Simulation summary

## CaInICl2 (space group Cmc21)
r2SCAN results
unit-cell volume: 655.9 Å³
number of atoms in the cell: 20

## YMn2GeSi (space group I4mm)
HSE06 results
remark: doubtful
unit-cell volume: 184.4 Å³
number of atoms in the cell: 10

## hafnium germanate (space group I41/a)
HISS results
unit-cell volume (Z = 4): 244.5 Å³

## cadmium(II) chloride (space group R-3m)
PBE+D3(BJ) results
unit-cell volume (hexagonal axes, Z = 3): 223.7 Å³

## MoPt5 (space group Cmmm)
PBEsol results
unit-cell volume (12 atoms): 180.0 Å³
volume per atom: 15.00 Å³

## Si5Ge3Sn2 (space group R3m)
PET-MAD-S 1.6 (machine-learned potential) results
unit-cell volume (hexagonal axes): 711.9 Å³
number of atoms in the cell: 30
volume per atom: 23.73 Å³

## orthorhombic nickel monogermanide
MACE-MPA-0 (machine-learned potential) results
unit-cell volume (8 atoms): 109.7 Å³
volume per atom: 13.71 Å³

## alpha-GeTe (space group R3m)
PBEsol results
unit-cell volume (hexagonal axes): 156.2 Å³
number of atoms in the cell: 6

## SbTe (space group I4/mmm)
r2SCAN-L results
unit-cell volume (Z = 4): 257.7 Å³

## YGa3N4 (space group Pm-3m)
SevenNet-0 (machine-learned potential) results
unit-cell volume (8 atoms): 91.35 Å³
volume per atom: 11.42 Å³

## PtNi3Al4 (space group R3)
PBEsol results
unit-cell volume (hexagonal axes, Z = 3): 305.4 Å³
volume per atom: 12.72 Å³

## Ag4Au5Cu (space group P2/m)
EAM (force field) results
unit-cell volume: 163.3 Å³
number of atoms in the cell: 10
volume per atom: 16.33 Å³